First-principles data

crystal	symmetry	theory	result
orthorhombic yttrium ruthenium boride (YRuB₄)	Pbam	r2SCAN	shear modulus 190 GPa; Young's modulus 447 GPa; Poisson ratio 0.18; density 6.37 g/cm³; hydrostatic bulk modulus 231 GPa; universal anisotropy index 0.06
hexagonal holmium manganese germanide (HoMn₆Ge₆)	P6/mmm	r2SCAN	shear modulus 98.1 GPa; Young's modulus 237 GPa; Poisson ratio 0.21; density 8.20 g/cm³; hydrostatic bulk modulus 134 GPa; universal anisotropy index 0.11
orthorhombic Fe-Ni compound FeNi₃	Imm2	r2SCAN	shear modulus 78.0 GPa; Young's modulus 208 GPa; Poisson ratio 0.33; density 8.87 g/cm³; hydrostatic bulk modulus 206 GPa; universal anisotropy index 0.33
orthorhombic barium manganese oxide (Ba₄Mn₂O₇)	Cmce	r²SCAN+U	shear modulus 47.1 GPa; Young's modulus 121 GPa; Poisson ratio 0.29; density 6.04 g/cm³; hydrostatic bulk modulus 94.4 GPa; universal anisotropy index 0.09
tetragonal Hf-Ta-Mn compound HfTaMn₂	P4/mmm	r2SCAN	shear modulus 87.7 GPa; Young's modulus 230 GPa; Poisson ratio 0.31; density 13.1 g/cm³; hydrostatic bulk modulus 201 GPa; universal anisotropy index 0.60
triclinic Fe-Pd-Pt compound Fe₂Pd₇Pt₂	P1̄	r2SCAN	shear modulus 66.0 GPa; Young's modulus 178 GPa; Poisson ratio 0.35; density 12.9 g/cm³; hydrostatic bulk modulus 196 GPa; universal anisotropy index 0.96
Zr6Os7Al16	Fm-3m	r2SCAN	shear modulus 77.6 GPa; Young's modulus 202 GPa; Poisson ratio 0.30; density 8.21 g/cm³; hydrostatic bulk modulus 170 GPa; universal anisotropy index 1.2
tetragonal barium gold gallium germanide (Ba₂Au₄GaGe₃)	P4̄m2	r2SCAN	shear modulus 31.3 GPa; Young's modulus 82.2 GPa; Poisson ratio 0.31; density 9.88 g/cm³; hydrostatic bulk modulus 73.8 GPa; universal anisotropy index 0.43
trigonal Y₁₂O₁₂C₄N₈TeSe	P3̄m1	r2SCAN	shear modulus 31 GPa; Young's modulus 86 GPa
orthorhombic titanium vanadium nitride (TiV₂N)	C222₁	r2SCAN	shear modulus 101 GPa; Young's modulus 260 GPa
orthorhombic vanadium cobalt boride (VCoB₃)	Cmcm	r2SCAN	shear modulus 223 GPa; Young's modulus 539 GPa; Poisson ratio 0.21; density 6.14 g/cm³; hydrostatic bulk modulus 305 GPa; universal anisotropy index 0.07
rhombohedral yttrium platinum germanide (Y₂Pt₃Ge)	R3̄m	r2SCAN	shear modulus 71.6 GPa; Young's modulus 187 GPa; Poisson ratio 0.30; density 12.5 g/cm³; hydrostatic bulk modulus 159 GPa; universal anisotropy index 0.56
Sc2NiIrGa4	Amm2	r2SCAN	shear modulus 54.3 GPa; Young's modulus 142 GPa; Poisson ratio 0.31; density 8.01 g/cm³; hydrostatic bulk modulus 125 GPa; universal anisotropy index 1.1
CrF2	Pnma	r²SCAN+U	shear modulus 11 GPa; Young's modulus 29 GPa
monoclinic H₂S₅	C2/c	r²SCAN+D4	shear modulus 4 GPa; Young's modulus 11 GPa
monoclinic MnSeO₃	P2₁/c	r²SCAN+U	shear modulus 25 GPa; Young's modulus 67 GPa